Simulation summary

| formula | symmetry | system | method | ratio of the frequencies just above and just below the lowest phonon gap in r2SCAN (1 for a gapless spectrum) | zero-point energy (ZPE) calculated with r2SCAN [meV per atom] | vibrational contribution to the entropy at 298 K using the r²SCAN functional [J/(mol K)] | r2SCAN Au-projected mean phonon frequency ⟨ω⟩ [cm⁻¹] | mean force constant of Au (r2SCAN) [N/m] | 1D u_rms(Au) at 0 K (r2SCAN) [Å] |
|---|---|---|---|---|---|---|---|---|---|
| Cu9Be4AuSi4B2S20 | I-4 | element: Au | r2SCAN, harmonic | 1.09 | 53.9 | 972 | 49 | 57 | 0.0481 |